Computed values

## Mn3Ni12Zn (P4/mmm)
r2SCAN meta-GGA results
spontaneous magnetization: 1.16 T
spin polarization at E$_F$: -49 %

## LaPtZn$_2$Al (Imm2)
r2SCAN meta-GGA results
450 nm reflectance: 51 %
550 nm reflectance: 55 %
633 nm reflectance: 62 %
650 nm reflectance: 65 %

## monoclinic silicon pyrophosphate
r2SCAN meta-GGA results
EFG V$_{zz}$ (Si): -0.46 ×10²¹ V/m²
Si-site field-gradient asymmetry parameter: 0.77

## TiAuGa (F-43m)
r2SCAN meta-GGA results
bulk elastic modulus: 132 GPa

## CoAsO$_4$ (C2/m)
r²SCAN+U+rVV10 results
calculated energy band gap: 2.83 eV

## Ag2HgSiTe2Se2 (C2), (100) surface
r2SCAN meta-GGA results
surface ionisation energy: 4.94 eV

## GaCrO$_3$ (C2/c), at 600 K
r²SCAN+U results
lattice thermal conductivity along the a axis: 9.8 W/(m·K)
b-axis lattice thermal conductivity: 12 W/(m·K)
lattice thermal conductivity along the c axis: 16 W/(m·K)

## L10 NiPt (P4/mmm), at 300 K
r2SCAN meta-GGA results
remark: metallic, and in good metals electrons carry most of the heat; the lattice part leaves out scattering by electrons, so may be too high
PBEsol Wiedemann-Franz electronic thermal conductivity κ$_{el}$ at 300 K: 170 W/(m·K)
lattice thermal conductivity along the a axis: 7.4 W/(m·K)
b-axis lattice thermal conductivity: 7.4 W/(m·K)
lattice thermal conductivity along the c axis: 5.2 W/(m·K)

## Mn2GaCrO6 (P1)
r²SCAN+U results
elastic tensor component C$_{44}$: 63.8 GPa
elastic tensor component C$_{55}$: 108 GPa
elastic tensor component C$_{66}$: 50.1 GPa
elastic tensor component C$_{14}$: 26.7 GPa
elastic tensor component C$_{15}$: 5.9 GPa
elastic tensor component C$_{16}$: 7.8 GPa

## Nb$_4$VGa$_3$ (I4/mcm)
r2SCAN meta-GGA results
EFG V$_{zz}$ (Nb): -2.49 ×10²¹ V/m²
Nb-site field-gradient asymmetry parameter: 0.46
magnitude of the Nb quadrupole coupling constant: 19.3 MHz
highest-frequency Nb NQR line: 3.16 MHz
EFG V$_{zz}$ (V): -2.84 ×10²¹ V/m²
V-site field-gradient asymmetry parameter: 0.02

## BiF3 (P63/mmc), at 2.5 GPa
HSE06 hybrid DFT results
lattice parameter along the a axis: 4.059 angstrom
lattice parameter c: 7.126 angstrom
density ρ: 8.689 g/cc
mean nearest-neighbor separation: 2.338 angstrom
shortest Bi–neighbor distance in the first coordination shell: 2.336 angstrom
d$_{max}$ from Bi to its first coordination shell: 2.645 angstrom
expt.: BiF3 (phase not stated) at ambient pressure: density 8.32 g/cm³

## BaGa$_4$O$_7$ (P6$_3$/m)
r2SCAN meta-GGA results
root mean square atomic displacement (Ba, ∥ c, 298 K): 0.073 angstrom
r.m.s. amplitude of thermal vibration of Ba transverse to the c-axis at T = 298 K: 0.088 angstrom
root mean square atomic displacement (Ga, ∥ c, 298 K): 0.064 angstrom
r.m.s. amplitude of thermal vibration of Ga transverse to the c-axis at T = 298 K: 0.062 angstrom
root mean square atomic displacement (O, ∥ c, 298 K): 0.078 angstrom
r.m.s. amplitude of thermal vibration of O transverse to the c-axis at T = 298 K: 0.079 angstrom

## Ba3Hf2O7 (I4/mmm), K on Ba's site, site 4e at 0 0 0.19
r²SCAN with HSE06 band edges results
number of singly occupied orbitals in the +1 charge state: 0.00
number of singly occupied orbitals in the 0 charge state: 1
number of singly occupied orbitals in the -1 charge state: 0.00

## Ca$_2$PdCu (P2$_1$/m), (100) surface, top layer 2 Ca, then PdCu
r2SCAN meta-GGA results
outward relaxation of surface Ca atoms relative to the slab center: -0.02 angstrom

## NbCoSi (Pnma), conduction electrons
r²SCAN with spin–orbit coupling results
remark: The undoped crystal's own electrons and holes change the coefficient by 10 μV/K or more up to 10²¹ per cm³ at 300 K, up to 10²¹ at 600 K and up to 10²¹ at 900 K, and the second set's often at heavier doping and lower temperature too. Those values, of which some even have their sign reversed, hang on the overlap, and on giving electrons and holes the same relaxation time
300 K Seebeck coefficient when doped to 1e+18 carriers per cubic centimeter: 9 μV/K
300 K Seebeck coefficient when doped to 1e+19 carriers per cubic centimeter: 9 μV/K
300 K Seebeck coefficient when doped to 1e+20 carriers per cubic centimeter: 9 μV/K
300 K Seebeck coefficient when doped to 1e+21 carriers per cubic centimeter: -2 μV/K

## Rb3AgPb2F9 (P-3m1)
r2SCAN meta-GGA results
N(E$_F$): 0.16 per eV per atom

## SrPbBr$_2$Cl$_2$ (P$\bar{4}$m2)
r²SCAN+rVV10 results
heat of formation: -2.04 eV atom⁻¹

## La$_2$TiN$_3$ (C2/c)
r2SCAN meta-GGA results
EFG V$_{zz}$ (Ti): -4.54 ×10²¹ V/m²
Ti-site field-gradient asymmetry parameter: 0.62
magnitude of the Ti quadrupole coupling constant: 27.1 MHz
highest-frequency Ti NQR line: 5.57 MHz

## Ta3Cr (P4/mmm), -1% biaxial strain in the (100) plane
r2SCAN meta-GGA results
N(E) within ~0.2 eV of E$_F$: 1.175 states/eV per atom
average band velocity magnitude at E$_F$: 4.466 10⁵ m/s
E$_{strain}$: 1.660 meV/atom
half-trace of the in-plane stress tensor (compression negative): -2.188 GPa

## magnesium hafnate (MgHfO$_3$) (R$\bar{3}$)
DFT (PBEsol) results
polycrystalline shear modulus in the Voigt-Reuss-Hill approximation: 77.33 GPa
isotropic Young's modulus in the Voigt–Reuss–Hill (VRH) scheme: 198.9 GPa
c$_{11}$: 295.7 GPa
c$_{12}$: 135.5 GPa
c$_{13}$: 82.00 GPa
c$_{33}$: 230.3 GPa

## film of AuCo on a-Al$_2$O$_3$
r²SCAN with HSE06 band edges results
remark: a learned potential made the glass; doubtful
barrier height Φ$_{Bp}$: 3.59 eV

## Mn$_2$Rh$_3$Sn (Cmmm)
r2SCAN meta-GGA results
3d-projected local density of states at the Fermi level per eV per manganese atom: 0.16
4d-projected local density of states at the Fermi level per eV per rhodium atom: 0.17
5s-projected local density of states at the Fermi level per eV per tin atom: 0.015
5p-projected local density of states at the Fermi level per eV per tin atom: 0.11

## SrS (100) [Fm$\bar{3}$m] grown on AuBr (001) [P4$_2$/ncm]
r²SCAN+rVV10 results
interfacial work of separation: 0.262 J m-2
shortest interatomic distance across the interface: 3.52 angstrom
dipole potential step across the interface: -0.0901 eV

## K$_2$PaTiTe$_4$ (P2/m)
r²SCAN+rVV10 results
volume per atom: 32.9 Å^3/atom

## Ti$_2$RhPd$_5$ (Pbam)
r2SCAN meta-GGA results
volume per atom: 14.6 Å^3/atom

## monoclinic Ba$_2$BiTaO$_6$
AM05 results
remark: doubtful: it includes the strain energy of another functional's geometry
energy per atom referenced to the Fm$\bar{3}$m structure: -17.80 meV/atom

## BaSc$_2$S$_4$ (Cmcm)
r²SCAN with spin–orbit coupling results
VB spin splitting: 0.00 meV
VB spin-splitting coefficient α: 0.00 eV Å
conduction-band spin splitting: 0.00 meV
SOC-induced spin-splitting parameter α (conduction band): 0.00 eV Å

## tin niobate (SnNb$_2$O$_6$) (P3)
HSE06 hybrid DFT results
calculated E$_g$ (direct): 3.13 eV
calculated band gap including spin-orbit coupling: 2.68 eV
expt.: SnNb2O6 (C2/c): optical gap 2.3 eV (powder, diffuse reflectance)

## C2H4AgN5O5 (#9)
r²SCAN+rVV10 results
bulk elastic modulus: 28 GPa

## Y$_3$Mg$_3$RhCuAu (P$\bar{6}$)
r2SCAN meta-GGA results
mean net atomic charge of Y from Bader analysis: 1.56 e
mean net atomic charge of Mg from Bader analysis: 1.31 e
mean net atomic charge of Rh from Bader analysis: -3.05 e
mean net atomic charge of Cu from Bader analysis: -3.00 e
mean net atomic charge of Au from Bader analysis: -2.55 e

## CaSnRuO6 (P-31c)
r2SCAN meta-GGA results
3d-projected local density of states at the Fermi level per eV per calcium atom: 0.038
5s-projected local density of states at the Fermi level per eV per tin atom: 0.017
5p-projected local density of states at the Fermi level per eV per tin atom: 0.037
4d-projected local density of states at the Fermi level per eV per ruthenium atom: 1.44
2p-projected local density of states at the Fermi level per eV per oxygen atom: 0.41

## Na$_2$AcYS$_4$ (P2/m)
LDA+SOC results
remark: doubtful
effective mass of electrons: 0.57 m_e